{"compound": "wurtzite aluminium nitride", "system": "Ge_Al-Be_Al complex", "method": "hybrid DFT (HSE06)", "binding energy (positive if they attract) (Fermi level at the valence band's top) [eV]": 0.09, "binding energy (positive if they attract) (Fermi level at mid-gap) [eV]": 0.65, "binding energy (positive if they attract) (Fermi level at the conduction band's bottom) [eV]": -0.21, "binding energy (positive if they attract) (between neutral defects) [eV]": 4.87}
{"compound": "CuAu-I ordered In0.5Ga0.5As", "space_group": "P-4m2, no. 115", "system": "Be_Ga-Be_Ga complex, ordered mixed crystal", "method": "hybrid DFT (HSE06)", "remark": "Be_Ga–Be_Ga(-2) can rearrange into a lower defect", "binding energy (positive if they attract) (Be_Ga(-1) + Be_Ga(-1) → Be_Ga–Be_Ga(-2)) [eV]": -0.30}
{"compound": "ordered Hf0.5Zr0.5O2", "space_group": "Pc, no. 7", "system": "Y_Zr-Sr_Hf complex, ordered mixed crystal", "method": "DFT (r2SCAN)", "remark": "the host may rearrange around Sr_Hf–Y_Zr(+1); the host may rearrange around Sr_Hf(+2)", "binding energy (positive if they attract) (Sr_Hf(+2) + Y_Zr(-1) → Sr_Hf–Y_Zr(+1)) [eV]": 0.28}
{"compound": "rutile germanium oxide", "system": "Ga_Ge-Al_Ge complex", "method": "hybrid DFT (HSE06)", "remark": "the host may rearrange around Al_Ge–Ga_Ge(+1)", "binding energy (positive if they attract) (Al_Ge(0) + Ga_Ge(0) + h⁺ → Al_Ge–Ga_Ge(+1)) [eV]": 0.28}